Computed values

Crystal, Symmetry, System, Functional, "Dimensionless figure of merit at 900 K, optimised over electron concentration, with the phonon thermal conductivity scaled from 300 K"
MgZnTeSe, P3m1, "temperature: 900, bands: hse06, carriers: electrons, doping: 19", "derived from AMSET without the carriers' screening of phonons (r²SCAN's bands fitted to HSE06's, with spin-orbit coupling), and from the phonons' Boltzmann equation (r²SCAN)", 0.125